r²SCAN gives Cu2Ni7Sc3 (R-3m) a Sc 3d contribution to N(E_F) in states per eV per Sc atom of 0.50, a Ni 3d contribution to N(E_F) in states per eV per Ni atom of 0.70 and a Cu 3d contribution to N(E_F) in states per eV per Cu atom of 0.11.

r²SCAN gives SnAu (I4/mmm) an Au 5d contribution to N(E_F) in states per eV per Au atom of 0.091, a Sn 5s contribution to N(E_F) in states per eV per Sn atom of 0.076 and a Sn 5p contribution to N(E_F) in states per eV per Sn atom of 0.57.

r²SCAN predicts that Ga2TiZr2 (P4/mbm) has a Zr 4d contribution to N(E_F) in states per eV per Zr atom of 0.79, a Ti 3d contribution to N(E_F) in states per eV per Ti atom of 1.02, a Ga 4s contribution to N(E_F) in states per eV per Ga atom of 0.004 and a Ga 4p contribution to N(E_F) in states per eV per Ga atom of 0.19.

r²SCAN gives MnTa2B2 (Immm) a Ta 5d contribution to N(E_F) in states per eV per Ta atom of 0.46, a Mn 3d contribution to N(E_F) in states per eV per Mn atom of 1.05 and a B 2p contribution to N(E_F) in states per eV per B atom of 0.093.

r²SCAN gives Au6MgGe (P4/mmm) an Au 5d contribution to N(E_F) in states per eV per Au atom of 0.10, a Ge 4s contribution to N(E_F) in states per eV per Ge atom of 0.077 and a Ge 4p contribution to N(E_F) in states per eV per Ge atom of 0.67.

r²SCAN predicts that NiCoMo2 (Pmm2) has a Mo 4d contribution to N(E_F) in states per eV per Mo atom of 0.62, a Co 3d contribution to N(E_F) in states per eV per Co atom of 0.51 and a Ni 3d contribution to N(E_F) in states per eV per Ni atom of 0.70.

r2SCAN+rVV10 gives Ca8Sb5S (I-4) a Ca 3d contribution to N(E_F) in states per eV per Ca atom of 0.20, a Sb 5s contribution to N(E_F) in states per eV per Sb atom of 0.004, a Sb 5p contribution to N(E_F) in states per eV per Sb atom of 0.90 and a S 3p contribution to N(E_F) in states per eV per S atom of 0.057.

r²SCAN gives Sc3PdAl3Si2 (P-62m) a Sc 3d contribution to N(E_F) in states per eV per Sc atom of 0.66, a Pd 4d contribution to N(E_F) in states per eV per Pd atom of 0.22, an Al 3p contribution to N(E_F) in states per eV per Al atom of 0.23 and a Si 3p contribution to N(E_F) in states per eV per Si atom of 0.14.

r²SCAN predicts that Co9EuSi2 (I41/amd) has a Eu 5d contribution to N(E_F) in states per eV per Eu atom of 0.42, a Eu 4f contribution to N(E_F) in states per eV per Eu atom of 1.34, a Co 3d contribution to N(E_F) in states per eV per Co atom of 0.79 and a Si 3p contribution to N(E_F) in states per eV per Si atom of 0.36.

r²SCAN predicts that Ni2CaSb2 (P4/nmm) has a Ca 3d contribution to N(E_F) in states per eV per Ca atom of 0.30, a Ni 3d contribution to N(E_F) in states per eV per Ni atom of 0.65, a Sb 5s contribution to N(E_F) in states per eV per Sb atom of 0.067 and a Sb 5p contribution to N(E_F) in states per eV per Sb atom of 0.40.

r²SCAN predicts that Au4MgCa3 (P4/mmm) has a Ca 3d contribution to N(E_F) in states per eV per Ca atom of 0.61 and an Au 5d contribution to N(E_F) in states per eV per Au atom of 0.046.

r²SCAN gives ZnAu6Ca (P4/mmm) a Ca 3d contribution to N(E_F) in states per eV per Ca atom of 0.33, an Au 5d contribution to N(E_F) in states per eV per Au atom of 0.064 and a Zn 3d contribution to N(E_F) in states per eV per Zn atom of 0.006.